DFT results

Calculations on tetragonal SrIrAs (I41md) with r²SCAN yield an atomic volume of 22.7 A^3/atom.
Calculations on trigonal Sc2C (discandium carbide) (P-3m1) with r²SCAN yield an upper limit of the phonon spectrum of 586 cm⁻¹, a mean phonon frequency of 300 cm⁻¹, a TD derived from the average phonon frequency of 576 K, a width of the largest phonon bandgap of 62 cm⁻¹, a ZPVE of 55.9 meV atom⁻¹ and a specific heat cv at 298 K of 0.607 J/(g K).
With r²SCAN, we obtain for a (010)-oriented monoclinic Sr3Pd2Sn4 surface (C2/m) (outermost layer Sr3Pd2Sn4, subsurface Sr3Pd2Sn4) a specific surface energy of 0.77 J m⁻².
Calculations on hexagonal La3BeVS7 (P63) (at 300 K) with r²SCAN yield a third-order anharmonic force in classically sampled thermal configurations as a percent of the harmonic force of 19, a percentage contribution of four-phonon processes to the scattering of heat-carrying phonons of 5 and a 100 × κC/(κP + κC) of 12.
With r²SCAN, we obtain for monoclinic MnP4 (manganese tetraphosphide) (Cc) (remark: signs depend on the cell's orientation) an e11 of -0.07 C m⁻², an e12 of 0.01 C m⁻², an e13 of -0.03 C m⁻², an e15 of 0.00 C m⁻², an e24 of 0.02 C m⁻² and an e26 of 0.03 C m⁻².
With r2SCAN+rVV10, we obtain for trigonal KCaBiCl6 (P-31c) a theoretical energy band gap of 4.65 eV.
Calculations on NiAs-type manganese selenide (P63/mmc) (at 300 K) with r²SCAN yield a third-order anharmonic force in classically sampled thermal configurations as a percent of the harmonic force of 21, a percentage contribution of four-phonon processes to the scattering of heat-carrying phonons of 16 and a 100 × κC/(κP + κC) of 8.
With r²SCAN, we obtain for ZnIn14Ga (Cmmm) a per-atom electron population of the occupied Ga(4s) states of 1.4, a centroid of the occupied Ga 4s PDOS (EF = 0) of -4.92 eV, a per-atom electron population of the occupied Ga(4p) states of 1.7 and a centroid of the occupied Ga 4p PDOS (EF = 0) of -3.57 eV.